Computed values

Task: estimate the r2SCAN+U result for VLi₂F₆ (No. 136) (remark: the magnetic order is undecided).
Answer: net moment 1.00 μB per formula unit

Q: What does r²SCAN give for HgNa₂F₆ (No. 225)?
A: The net moment is 0.00 μB per formula unit.